First-principles data

With DFT (r2SCAN), we obtain for tetragonal Ba$_{2}$Pd$_{4}$BiAs$_{3}$ (barium palladium bismuth arsenide) (No. 115) a formation energy from the elements of -0.77 eV/atom.
With r²SCAN+rVV10, we obtain for monoclinic C$_{16}$H$_{16}$ClMnN$_{2}$O$_{3}$ (No. 4) an energy above hull (E$_{hull}$) of 183 meV/atom, an E$_{coh}$ of 4.98 eV/atom and a density ρ of 1.65 g/cc.
With DFT (r2SCAN), we obtain for Sc12Cu6In (Im-3) a real permittivity ε′ at 633 nm of -6.3 and an imaginary part of the dielectric constant at a wavelength of 633 nm of 17.
Calculations on orthorhombic CsRb$_{2}$KH$_{4}$ (cesium rubidium potassium hydride) (No. 65) with DFT-PBEsol yield an average electron effective mass of 0.48 m_e.
Calculations on hexagonal FePt$_{3}$O$_{8}$ (iron platinum oxide) (No. 186) with DFT (r2SCAN) yield an elastic constant C$_{11}$ of 284 GPa, an elastic constant C$_{12}$ of 117 GPa, an elastic constant C$_{13}$ of 78.6 GPa, an elastic constant C$_{33}$ of 129 GPa and an elastic constant C$_{44}$ of 52.4 GPa.
With r²SCAN with HSE06 band edges, we obtain for Ge incorporated on the As sublattice in sperrylite (PtAs$_{2}$) an ε(0/−) − E$_{v}$ of 0.00 eV and an E$_{c}$ − ε(0/−) of 0.60 eV.
Calculations on Co5RhS8 (F-43m) with DFT (r2SCAN) yield a principal EFG component V$_{zz}$ at the Rh site of 0.00 ×10²¹ V/m².
With hybrid DFT (HSE06), we obtain for K3Nd2TmSe6 (C2/m) (remark: 4f levels left out) a theoretical minimum direct band gap of 3.12 eV.
With DFT (r2SCAN), we obtain for orthorhombic intermetallic Mg$_{2}$Cu (No. 70) a mean on-site force constant Φ$_{ii}$ of Mg of 67 N/m and a mean on-site force constant Φ$_{ii}$ of Cu of 76 N/m.
Calculations on rock-salt ZrN (No. 225) with r²SCAN+rVV10 yield a density ρ of 7.29 g/cc, an energy above the convex hull of competing phases of 16 meV/atom, an E$_{coh}$ of 7.41 eV/atom and an electronic density of states at the Fermi level N(E$_{F}$) of 0.32 per eV per atom. When it is measured, the density is 7.3 g/cm³ (cubic, 293 K) and the cohesive energy is 335 kcal/mol.
With r²SCAN + SOC, we obtain for hole carriers in cubic SnRb$_{2}$I$_{6}$ (remark: The undoped crystal's own electrons and holes change the coefficient by 10 μV/K or more up to 10¹⁹ per cm³ at 300 K, up to 10²⁰ at 600 K and up to 10²⁰ at 900 K, and the second set's often at heavier doping and lower temperature too. Those values, of which some even have their sign reversed, hang on the gap, and on giving electrons and holes the same relaxation time. r2SCAN usually makes a gap too narrow. HSE06 gives these bands a gap of 0.56 eV) a peak relaxation-time-normalized power factor at 300 K with S at least 100 μV K⁻¹ in absolute value of 7.4 ×10¹⁰ W/(m K² s).
With r²SCAN+rVV10, we obtain for tetragonal Sn$_{4}$TeSe$_{4}$ (No. 87) (remark: metallic, and in good metals electrons carry most of the heat) a K/μ of 2.55, a P-wave velocity V$_{P}$ of 3.37 km s⁻¹, a S-wave velocity V$_{S}$ of 1.71 km s⁻¹, a Debye sound velocity v$_{D}$ of 1.92 km s⁻¹, a θ$_{Debye}$ of 187 K and a minimum phonon thermal conductivity of 0.41 W/(m K).
Calculations on tetragonal intermetallic Ba$_{2}$LaPt$_{4}$Sn$_{3}$ (No. 115) with DFT (r2SCAN) yield an imaginary part of the dielectric constant due to interband transitions at 3 eV of 9.4 and an imaginary part of the dielectric constant due to interband transitions at 5 eV of 7.3.
Calculations on Ba2MgF6 (P-3m1) with hybrid DFT (HSE06) yield a theoretical minimum direct band gap of 9.84 eV and a theoretical band gap with SOC of 9.55 eV.
With r²SCAN+rVV10, we obtain for tetragonal MgZnSe$_{2}$ (magnesium zinc selenide) (No. 115) an elastic constant C$_{11}$ of 95.7 GPa, an elastic constant C$_{12}$ of 29.2 GPa, an elastic constant C$_{13}$ of 49.5 GPa, an elastic constant C$_{33}$ of 78.5 GPa, an elastic constant C$_{44}$ of 29.5 GPa and an elastic constant C$_{66}$ of 12.2 GPa.
With DFT (r2SCAN), we obtain for rhombohedral CoHf$_{3}$Se$_{6}$ (cobalt hafnium selenide) (No. 148) a slope of ln(magnetic moment) vs. ln(volume) of 0.17 and a bulk modulus of elasticity of 58.6 GPa.
With DFT (r2SCAN), we obtain for cristobalite-type BAsO$_{4}$ a mean α$_{L}$ (100 K) of 1.3 ppm/°C, a mean α$_{L}$ (200 K) of 3.5 ppm/°C, a mean α$_{L}$ (300 K) of 5.2 ppm/°C, a mean α$_{L}$ (400 K) of 6.3 ppm/°C, a mean α$_{L}$ (500 K) of 7.0 ppm/°C and a mean α$_{L}$ (700 K) of 7.8 ppm/°C.
Calculations on trigonal Ba$_{3}$Hg$_{2}$Cd$_{2}$As$_{4}$ (barium mercury cadmium arsenide) (No. 164) with DFT (r2SCAN) (remark: without LO-TO splitting) yield a maximum zone-center phonon frequency (no LO-TO splitting) of 162 cm-1.
With DFT (r2SCAN), we obtain for cubic Ni$_{2}$In$_{2}$O$_{7}$ (nickel indium oxide) (No. 227) an atomic volume of 10.0 Å³/atom.
Calculations on monoclinic Ga$_{2}$MnI$_{4}$Br$_{4}$ (No. 12) with hybrid DFT (HSE06) yield a theoretical energy gap of 3.40 eV.
With r²SCAN + SOC, we obtain for electrons as charge carriers in tetragonal Bi$_{2}$O$_{2}$Se (No. 139) (remark: The undoped crystal's own electrons and holes change the coefficient by 10 μV/K or more up to 10¹⁸ per cm³ at 600 K and up to 10¹⁹ at 900 K, and the second set's often at heavier doping and lower temperature too. Those values hang on the gap, and on giving electrons and holes the same relaxation time. r2SCAN usually makes a gap too narrow. HSE06 gives these bands a gap of 0.82 eV) a peak relaxation-time-normalized power factor at 300 K with S at least 100 μV K⁻¹ in absolute value of 2.2 ×10¹⁰ W/(m K² s), a peak relaxation-time-normalized power factor at 600 K with S at least 100 μV K⁻¹ in absolute value of 11 ×10¹⁰ W/(m K² s) and a peak relaxation-time-normalized power factor at 900 K with S at least 100 μV K⁻¹ in absolute value of 30 ×10¹⁰ W/(m K² s).
With DFT (r2SCAN), we obtain for Zr6Rh2N (C2/m) a real permittivity ε′ at 633 nm of -3.1 and an imaginary part of the dielectric constant at a wavelength of 633 nm of 23.
With DFT (r2SCAN), we obtain for Zn substituting for Cu in Cu2SiS3 (Cmc21) (1 in 12) a net μ$_{spin}$ per cell of 1 μB and a largest on-site spin moment of 0.199 μB.
With r²SCAN+rVV10 and r²SCAN, we obtain for orthorhombic BiHSe$_{2}$O$_{6}$ (No. 36) a strongest infrared line wavenumber of 699 cm-1, a highest infrared intensity among the vibrational modes of 1463 km/mol, a total IR intensity of 6233 km/mol and a frequency of the highest polar LO mode of 3697 cm-1.